Computed values

Task: estimate the HSE06+SOC result for electrons in γ-Zn3(PO4)2 (P21/c).
Answer: highest power factor over relaxation time (300 K) 2.8 ×10¹⁰ W/(m K² s), highest power factor over relaxation time (600 K) 7.7 ×10¹⁰ W/(m K² s) and highest power factor over relaxation time (900 K) 14 ×10¹⁰ W/(m K² s)